Within r2SCAN, BaYMg6 (No. 187) is found to have an energy above hull of 108 meV/atom, a cohesive energy of 2.04 eV/atom, a states at Fermi level of 0.85 per eV per atom, an unenhanced Sommerfeld coefficient of 15.92 mJ/(mol K²) and a density of 2.73 g/cm³.
Within r2SCAN, Mo2RhPt6 (No. 12) is found to have an energy above hull of 14 meV/atom, a cohesive energy of 5.93 eV/atom, a states at Fermi level of 0.75 per eV per atom, an unenhanced Sommerfeld coefficient of 15.84 mJ/(mol K²), a density of 18 g/cm³ and a formation energy with spin-orbit coupling of -0.278 eV/atom.